Computed values

- Hg2Cd2ZnTe5 (I-4m2): r2SCAN+rVV10 and r2SCAN Tr(ε∞)/3 9.97
- rhombohedral CuScTe₂ (R3m): r2SCAN+rVV10 and r2SCAN Tr(ε∞)/3 12.84
- hexagonal BaSrNi₂O₆ (P-6m2): r2SCAN+U and r2SCAN Tr(ε∞)/3 5.54